Calculated properties

K2NbRuO6 [P4/mmm] was studied in GGA-PBEsol (remark: doubtful), where its shear modulus (Hill average) equals 118.0 GPa, its Young's modulus (Hill average) equals 293.4 GPa, its Poisson's ratio (Hill average) equals 0.244, its longitudinal speed of sound in a polycrystal equals 8.277 km/s, its transverse speed of sound in a polycrystal equals 4.818 km/s and its elastic Debye temperature equals 694.5 K. Within GGA-PBEsol, rhombohedral K₂InBiI₆ [R3̄] is found to have a shear modulus (Hill average) of 4.48 GPa, a Young's modulus (Hill average) of 12.08 GPa, an elastic constant C11 of 19.00 GPa, an elastic constant C12 of 10.48 GPa and an elastic constant C13 of 11.51 GPa. orthorhombic Hf₂NbFe₄Ge₄ [Immm] was studied in MACE-MPA-0 (machine-learned potential), where its shear modulus (Hill average) equals 72.62 GPa, its Young's modulus (Hill average) equals 191.0 GPa, its Poisson's ratio (Hill average) equals 0.315, its longitudinal speed of sound in a polycrystal equals 5.227 km/s, its transverse speed of sound in a polycrystal equals 2.716 km/s and its elastic Debye temperature equals 368.8 K. rhombohedral B₇P₃As₂Sb₂ [R3m] was studied in GGA-PBEsol, where its shear modulus (Hill average) equals 120.0 GPa, its Young's modulus (Hill average) equals 278.5 GPa, its elastic constant C11 equals 305.8 GPa, its elastic constant C12 equals 55.75 GPa, its elastic constant C13 equals 42.44 GPa and its elastic constant C33 equals 339.7 GPa. Within MACE-MPA-0 (machine-learned potential), orthorhombic LaMnCoP₂ [F222] is found to have a shear modulus (Hill average) of 46.16 GPa, a Young's modulus (Hill average) of 119.4 GPa, a Poisson's ratio (Hill average) of 0.293, a longitudinal speed of sound in a polycrystal of 4.876 km/s, a transverse speed of sound in a polycrystal of 2.637 km/s and an elastic Debye temperature of 349.6 K. Within PET-OMAD-S (machine-learned potential), tetragonal HfTe₄ [P4/mcc] is found to have a shear modulus (Hill average) of 23.97 GPa, a Young's modulus (Hill average) of 58.03 GPa, an elastic constant C11 of 82.97 GPa, an elastic constant C12 of 13.39 GPa, an elastic constant C13 of 6.57 GPa and an elastic constant C33 of 81.84 GPa. tetragonal ordered Cs₀.₅K₁.₅S [P4̄m2] was studied in SevenNet-0 (machine-learned potential), where its shear modulus (Hill average) equals 4.55 GPa, its Young's modulus (Hill average) equals 12.49 GPa, its elastic constant C11 equals 23.69 GPa, its elastic constant C12 equals 16.27 GPa, its elastic constant C13 equals 9.75 GPa and its elastic constant C33 equals 29.14 GPa. HgGeTeO6 [P312] was studied in SevenNet-l3i5 (machine-learned potential), where its shear modulus (Hill average) equals 32.32 GPa, its Young's modulus (Hill average) equals 88.12 GPa, its elastic constant C11 equals 225.4 GPa, its elastic constant C12 equals 117.8 GPa, its elastic constant C13 equals 59.22 GPa and its elastic constant C33 equals 120.2 GPa. Within GGA-PBEsol, monoclinic Pb₃GeSSe₃ [Cm] is found to have a shear modulus (Hill average) of 24.58 GPa, a Young's modulus (Hill average) of 62.37 GPa, a Poisson's ratio (Hill average) of 0.269, a longitudinal speed of sound in a polycrystal of 3.191 km/s and a transverse speed of sound in a polycrystal of 1.794 km/s. tetragonal BeCuAgGeSe₄ [I4̄] was studied in PET-OMat-S (machine-learned potential), where its shear modulus (Hill average) equals 23.99 GPa, its Young's modulus (Hill average) equals 63.25 GPa, its highest zone-centre vibration of the computed cell equals 455.8 cm⁻¹, its energy of mixing from BeCu2GeSe4 and BeAg2GeSe4 in the I-42m structure equals 12.42 meV/atom, its Poisson's ratio (Hill average) equals 0.318 and its longitudinal speed of sound in a polycrystal equals 4.122 km/s. trigonal Sn₂Sc₂S₅ [P3̄m1] was studied in rVV10, where its shear modulus (Hill average) equals 19.41 GPa, its Young's modulus (Hill average) equals 50.70 GPa, its elastic constant C11 equals 90.50 GPa, its elastic constant C12 equals 33.01 GPa and its elastic constant C13 equals 24.08 GPa. Within GGA-PBEsol, hexagonal Cd₆SeS₅ [P6̄2m] is found to have a shear modulus (Hill average) of 15.31 GPa, a Young's modulus (Hill average) of 43.16 GPa, an elastic constant C11 of 106.4 GPa, an elastic constant C12 of 66.83 GPa and an elastic constant C13 of 58.16 GPa. trigonal HfCo₂ZnGe₂ [P3̄m1] was studied in MACE-MPA-0 (machine-learned potential), where its shear modulus (Hill average) equals 52.88 GPa, its Young's modulus (Hill average) equals 140.8 GPa, its elastic constant C11 equals 260.5 GPa, its elastic constant C12 equals 121.8 GPa, its elastic constant C13 equals 94.11 GPa and its elastic constant C33 equals 162.7 GPa. In2Sc3P4N [Cm] was studied in PET-OMAD-S (machine-learned potential), where its shear modulus (Hill average) equals 29.34 GPa, its Young's modulus (Hill average) equals 78.72 GPa, its highest zone-centre vibration of the computed cell equals 486.7 cm⁻¹, its Poisson's ratio (Hill average) equals 0.342, its longitudinal speed of sound in a polycrystal equals 5.185 km/s and its transverse speed of sound in a polycrystal equals 2.543 km/s. trigonal La₂AuCuGe₂ [P3m1] was studied in PET-OMAD-S (machine-learned potential), where its shear modulus (Hill average) equals 36.56 GPa, its Young's modulus (Hill average) equals 95.44 GPa, its elastic constant C11 equals 154.9 GPa, its elastic constant C12 equals 67.38 GPa, its elastic constant C13 equals 60.99 GPa and its elastic constant C33 equals 85.26 GPa. Within PET-OMAD-S (machine-learned potential), monoclinic lithium metavanadate (LiVO₃) [Cm] is found to have a shear modulus (Hill average) of 13.05 GPa, a Young's modulus (Hill average) of 35.63 GPa, a Poisson's ratio (Hill average) of 0.365, a longitudinal speed of sound in a polycrystal of 5.161 km/s, a transverse speed of sound in a polycrystal of 2.378 km/s and an elastic Debye temperature of 321.7 K.